{"compound": "Cl6 Mg1 Zn2", "space_group": "C2/m", "method": "PET-MAD-S 1.6+D3(BJ) (machine-learned potential)", "volume of the conventional unit cell (Z = 2) [Å³]": 385.0}
{"compound": "Cs4Pb9", "space_group": "I4mm", "method": "r2SCAN", "unit cell volume (Z = 2) [Å³]": 1241, "volume per atom [Å³]": 47.74}